{"formula": "PdSi in contact with Si(111), with Li segregated at the interface", "xc": "r2SCAN meta-GGA", "interface energy [J/m²]": 0.52}
{"formula": "ZrPd3 on Si(001)", "xc": "r2SCAN meta-GGA", "interface energy [J/m²]": 0.66}
{"formula": "LaZn in contact with α-Ga2O3(0001)", "xc": "r2SCAN meta-GGA", "interface energy [J/m²]": -5.84}
{"formula": "VPt in contact with GaAs(001)", "xc": "r2SCAN meta-GGA", "interface energy [J/m²]": 0.98}
{"formula": "TiB in contact with F-terminated diamond(110)", "xc": "r2SCAN meta-GGA", "interface energy [J/m²]": -3.43}
{"formula": "HfOs on AlGaAs2(001)", "xc": "r2SCAN meta-GGA", "interface energy [J/m²]": 1.06}
{"formula": "Zr5Pb3 on diamond(110)", "xc": "r2SCAN meta-GGA", "interface energy [J/m²]": 2.86}
{"formula": "Ti in contact with BeTe(110)", "xc": "r2SCAN meta-GGA", "interface energy [J/m²]": 0.121}
{"formula": "ZrN in contact with ZnO(000-1)", "xc": "r2SCAN meta-GGA", "interface energy [J/m²]": -1.97}
{"formula": "YB12 in contact with AlGaN2(0001)", "xc": "r2SCAN meta-GGA", "interface energy [J/m²]": 0.07}
{"formula": "MgLa on 6H-SiC(000-1)", "xc": "r2SCAN meta-GGA", "interface energy [J/m²]": 1.08}
{"formula": "ZrAs in contact with AlN(000-1)", "xc": "r2SCAN meta-GGA", "interface energy [J/m²]": 2.15}
{"formula": "TiSi in contact with Si(111)", "xc": "r2SCAN meta-GGA", "interface energy [J/m²]": 1.32}
{"formula": "TiCr2 on ZnO(0001)", "xc": "r2SCAN meta-GGA", "interface energy [J/m²]": -2.36}
{"formula": "CoSi in contact with GaN(10-10)", "xc": "r2SCAN meta-GGA", "interface energy [J/m²]": 1.92}
{"formula": "YS in contact with N-terminated diamond(111)", "xc": "r2SCAN meta-GGA", "interface energy [J/m²]": 3.44}